Computed values

MgNiO3 (space group Pnma) by r2SCAN+U -> calculated E_gap 0.38 eV
Rb2AlH2F3 (space group Cmmm) by HSE06 hybrid DFT -> calculated E_gap 5.75 eV
RuSn2 (space group I4/mcm), +1.6% biaxial strain in the (100) plane, other dimensions held by HSE06 hybrid DFT -> calculated E_gap 0.00 eV
KSr2Ni2O6 (space group P-1) by r2SCANh -> calculated E_gap 2.16 eV
Mg4ZnO5 (space group I4/m) by r2SCAN+rVV10 -> calculated E_gap 4.12 eV
Sr2TiNbO6 (space group I4/m), uniaxial strain ∥ [110]: +3%, transverse dimensions constant by HSE06 hybrid DFT -> calculated E_gap 0.00 eV
PbMgS2 (space group P3m1), under 2 GPa by HSE06@PBE -> calculated E_gap 1.71 eV
ScYInGa (space group P4mm), on the lattice of LaYInGa by HISS+SOC -> calculated E_gap 0.00 eV
HfAgIn (space group P63/mmc) by HSE06 hybrid DFT -> calculated E_gap 0.00 eV
NiAuSn6 (space group R-3), (11-20) surface, 12.7 Å film by SOGGA -> calculated E_gap 0.00 eV
Ir3GaB (space group R-3m) by r2SCAN meta-GGA -> calculated E_gap 0.00 eV
TlInBrCl (space group R3m) by HSE06 hybrid DFT -> calculated E_gap 2.19 eV